First-principles data

Formula, Symmetry, Method, Remark, Result
Sn6Mn6Sm, "P6/mmm, #191", DFT (r2SCAN), -, unit cell volume 259.3 Å³; number of atoms in the cell 13; volume per atom 19.95 Å³
Fe6LiNa2F18, "P321, #150", PBE+U, -, unit cell volume (Z = 1) 329.4 Å³
V2Ta2Si4AsP3, "I4mm, #107", hybrid DFT (HSE06), -, volume of the conventional unit cell (24 atoms) 341.0 Å³; volume per atom 14.21 Å³
TaCoO4, "I41md, #109", r2SCAN+U, -, volume of the conventional unit cell 262.1 Å³; number of formula units Z 4
ScBiO3, "R3c, #161", PET-OMat-S (machine-learned potential), -, volume of the conventional unit cell (hexagonal axes) 421.7 Å³; number of formula units Z 6; volume per atom 14.06 Å³
LiNaFr2Se2, "P-4m2, #115", DFT (r2SCAN), -, volume of the conventional unit cell 196.8 Å³; number of formula units Z 1
Hg2K2Te2S, "C2/m, #12", r2SCAN+rVV10, -, unit cell volume 459.1 Å³; number of formula units Z 2
Hg2B2O5, "C2/c, #15", r2SCAN+rVV10, -, cell volume V (36 atoms) 473.4 Å³
Ti2YO5, "Pmn21, #31", r2SCAN+U, -, cell volume V (Z = 2) 204.5 Å³; volume per atom 12.78 Å³
Rb8Ge4Sb4O3S13I4, P1, r2SCAN+rVV10, -, volume of the unit cell (36 atoms) 1083 Å³
BaCO3, Pmmn, hybrid DFT (HSE06), -, unit-cell volume (10 atoms) 135.1 Å³
GaY2CaO, "P4/mmm, #123", hybrid DFT (HSE06), -, cell volume 104.0 Å³; number of atoms in the cell 5; volume per atom 20.80 Å³
Ag2HgSiSeTe3, Cm, DFT-PBEsol, doubtful: it relaxed to a cell whose proportions differ from the given one's by over 8%, volume of the unit cell (Z = 2) 464.6 Å³
Sr5InGa5, P-6m2, DFT (r2SCAN), -, unit cell volume 308.0 Å³; number of atoms in the cell 11
Rh4ZrHf2Mg, "R-3m, #166", DFT (r2SCAN), -, cell volume (hexagonal axes) 404.2 Å³; number of formula units Z 3
Zr3GeO8, Pmmm, rigid-ion Morse (force field), -, unit cell volume 144.4 Å³; number of formula units Z 1
Mn2SiO4, "Cmcm, #63", DFT (r2SCAN), -, volume of the unit cell 383.6 Å³; number of atoms in the cell 28
Sr2GeO3, "P63, #173", DFT (r2SCAN), -, cell volume 199.7 Å³; number of formula units Z 2
NiPtAgW, "I-4m2, #119", hybrid DFT (HSE06), -, cell volume 114.6 Å³; number of formula units Z 2
MnHfSr2O6, "Fm-3m, #225", PBE+U, -, unit cell volume 505.2 Å³; number of formula units Z 4
Ag2O, "Imma, #74", DFT-PBEsol, -, conventional cell volume (Z = 4) 190.6 Å³
Bi2O2Se, I4/mmm, DFT-PBEsol, -, unit cell volume 182.7 Å³; number of atoms in the cell 10
InSbO4, Cmcm, DFT-PBEsol, -, unit-cell volume 347.9 Å³; number of formula units Z 4
AgBaP, "I41md, #109", r2SCAN+rVV10, -, unit cell volume (Z = 4) 308.0 Å³
Zn4PdPtScLa, "Amm2, #38", PET-OMat-S (machine-learned potential), -, unit-cell volume 301.1 Å³; number of formula units Z 2
NaB15, "Imma, #74", DFT (r2SCAN), -, conventional cell volume 504.3 Å³; number of formula units Z 4
Ti2PbBaO6, "P4mm, #99", DFT (LDA), -, cell volume (Z = 1) 120.3 Å³
Li2MgSiS4, "I-42m, #121", hybrid DFT (HSE06), -, cell volume V (16 atoms) 318.6 Å³
D022 Al3Ta, -, DFT-PBEsol, -, unit-cell volume (Z = 2) 124.8 Å³; volume per atom 15.60 Å³
layered perovskite RuSr2O4, -, DFT-PBEsol, -, unit cell volume (14 atoms) 186.1 Å³; volume per atom 13.29 Å³
La4SbTe7, "P-4m2, #115", r2SCAN+rVV10, -, cell volume (Z = 1) 379.3 Å³
GaFeMn2, "P4/mmm, #123", MACE-MPA-0 (machine-learned potential), -, unit cell volume 51.04 Å³; number of formula units Z 1